Simulation summary

SnPtRh$_{2}$ (P4/mmm, tetragonal) by N12 => E$_{form}$ -0.41 eV per atom
DyCr2Si2(101) surface (I4/mmm), outermost layer half a layer of Dy, subsurface Cr by r2SCAN => surface energy per unit area 1.96 J m⁻²
Pd$_{4}$Co$_{2}$Fe$_{2}$As$_{3}$P (Fmm2, orthorhombic), under +3.6% shear between [010] and [001] by BEEF-vdW => calculated bandgap 0.00 eV
TiTe$_{5}$ (Cm, monoclinic) by r²SCAN+rVV10 shifted to the HSE06 gap => static refractive index n(0) 5.40, optical dielectric constant 29.2, RI at 589 nm 3.47, long-wavelength Δn 3.186, birefringence Δn at 589 nm 0.531, lowest photon energy with direct absorption coefficient α$_{dir}$ ≥ 1 μm⁻¹ 0.73 eV
YbIn(100) [Pm-3m] covered by Nb$_{3}$Sn(100) [Pm-3n] by r²SCAN+rVV10 => work of separation per unit area 2.92 J m⁻², shortest interatomic distance across the interface 2.82 angstrom, work function difference (Nb$_{3}$Sn minus YbIn) -0.40 eV
Pt$_{7}$La$_{3}$B$_{2}$ (R-3m, rhombohedral) by r2SCAN => orbital-resolved DOS at E$_{F}$ for La 5d (eV⁻¹ per La atom) 0.48, orbital-resolved DOS at E$_{F}$ for La 4f (eV⁻¹ per La atom) 0.082, orbital-resolved DOS at E$_{F}$ for Pt 5d (eV⁻¹ per Pt atom) 0.23, orbital-resolved DOS at E$_{F}$ for B 2p (eV⁻¹ per B atom) 0.20
BeNa$_{2}$GeO$_{4}$ (P2$_{1}$/c, monoclinic), (10-2) facet, Na-terminated, with O beneath, from the bulk band edges by r2SCAN => surface ionisation energy 5.58 eV
InGaSTe (Pm), +2% biaxial strain in the (001) plane by PBEsol => longest S–neighbour distance in the first coordination sphere 2.573 angstrom, out-of-plane strain normal to (001) -0.900 %
BiS2 (C2/m) by OFR2 => calculated smallest valence-to-conduction band gap at the same k-point 1.394 eV
B2 CsBr by HSE06 => mean atomic volume 40.9 Å³ per atom
alpha-Zn$_{3}$BO$_{7}$P by r2SCAN => electric field gradient V$_{zz}$ at B 2.65 ×10²¹ V/m², boron electric field gradient (EFG) asymmetry parameter 0.03, magnitude of C$_{Q}$(B) 2.60 MHz, highest ν$_{NQR}$(B) 1.30 MHz
HfLa$_{3}$P$_{5}$ (P6$_{3}$/mcm, hexagonal) by r2SCAN => 400–700 nm absorption cross section per volume of a sphere in water in the small-particle limit 11 μm²/μm³, 700–1350 nm absorption cross section per volume of a sphere in water in the small-particle limit 5.3 μm²/μm³
Ca$_{2}$Sr (I4/mmm, tetragonal) by r2SCAN => average partial charge on strontium by Bader partitioning 0.79 e, average partial charge on calcium by Bader partitioning -0.36 e
SrCl$_{2}$ (P4$_{2}$/mnm, tetragonal), at the lattice parameters of CaCl$_{2}$ by r2SCAN => calculated bandgap 6.36 eV; vs expt.: unstrained SrCl2 (Fm-3m): band gap 7.5 eV
NpU$_{3}$Tl$_{2}$O$_{12}$ (R-3m, rhombohedral) by r²SCAN+U => E$_{VBM}$ − E$_{VBM}$(opposite spin) 0.96 eV, width of the fully spin-polarized energy window above the CBM 0.01 eV
Eu$_{2}$RbI$_{5}$ (P2$_{1}$/c, monoclinic) by HSE06 => calculated bandgap 3.52 eV
Cs$_{2}$SCl$_{4}$ (I4/mmm, tetragonal) by r²SCAN+rVV10 => energy above the ground-state hull 79 meV atom⁻¹, cohesive energy E$_{c}$ 2.85 eV per atom, mass per unit volume 2.92 g/cc
FrRbAg2Te2 (P-3m1) by HSE06 => lowest optical phonon frequency at Γ (imaginary shown as negative) 33.10 1/cm
CoK$_{3}$O$_{2}$ (Pnma, orthorhombic) by r2SCAN => bulk modulus K 29 GPa
glassy aluminum silicon oxide (Al$_{0.75}$Si$_{0.25}$O$_{1.625}$) by r²SCAN+rVV10 (remark: a learned potential made the glass) => electronic dielectric constant ε$_{el}$ 2.69, static dielectric constant 7.69
Al$_{2}$Cu$_{2}$S$_{3}$Te (C2, monoclinic), +1.5% isotropic strain within the (100) plane by LDA+SOC => calculated bandgap 1.07 eV
GaAg$_{2}$Rb$_{3}$S$_{4}$ (Pna2$_{1}$, orthorhombic) by r²SCAN+rVV10 => mass per unit volume 3.77 g/cc, E$_{compound}$ − E$_{competing}$ phases 29 meV atom⁻¹, cohesive energy E$_{c}$ 3.37 eV per atom
Nb$_{3}$C$_{2}$ (R-3c, rhombohedral) by r2SCAN => mean imaginary part of the interband dielectric function from 800 to 2500 nm 30
PtMgSr (Pnma, orthorhombic) by r2SCAN => average partial charge on strontium by Bader partitioning 1.30 e, average partial charge on magnesium by Bader partitioning 1.39 e, average partial charge on platinum by Bader partitioning -2.69 e
Sr2Ca2P2O (I4/mmm), holes by HSE06 + SOC => S at carrier concentration 1e+18 cm⁻³ and T = 900 K 710 μV/K, S at carrier concentration 1e+19 cm⁻³ and T = 900 K 512 μV/K, S at carrier concentration 1e+20 cm⁻³ and T = 900 K 316 μV/K, S at carrier concentration 1e+21 cm⁻³ and T = 900 K 133 μV/K
HfNiF$_{6}$ (Fm-3m, cubic) by HSE06 => calculated smallest direct band-gap energy E$_{g}$,dir 6.68 eV, calculated E$_{g}$^SOC 6.62 eV
ScRhPt6 (P4/mmm) by r2SCAN (remark: metallic, and in good metals electrons carry most of the heat) => bulk modulus divided by modulus of rigidity 2.57, longitudinal speed of sound 4.50 km s⁻¹, shear wave velocity 2.28 km s⁻¹, v$_{m}$ 2.55 km s⁻¹, Debye temperature θ$_{D}$ 305 K, minimum phonon thermal conductivity 0.81 W/(m·K)
CuSeO4 (P21/m), at 300 K by r2SCAN => ω at 50% κ$_{ph}$ accumulation 64 1/cm, ω at 90% κ$_{ph}$ accumulation 224 1/cm
Sn$_{3}$In (P-6m2, hexagonal) by r2SCAN => mean atomic volume 26.8 Å³ per atom
AgInO(AsO4) (P-1) by HSE06+D3 => mean atomic volume 12.6 Å³ per atom
Ag$_{2}$SrGeSe$_{4}$ (I222, orthorhombic) by r²SCAN+rVV10 => electron mass parallel to the a-axis 0.36 mₑ, m$_{e}$*[001] 0.39 mₑ, effective mass of electrons along the crystallographic b axis 0.45 mₑ
Ca2Rh4PdAs3 (P-4m2) by r2SCAN => average partial charge on calcium by Bader partitioning 1.43 e, average partial charge on rhodium by Bader partitioning -0.45 e, average partial charge on palladium by Bader partitioning -0.31 e, average partial charge on arsenic by Bader partitioning -0.25 e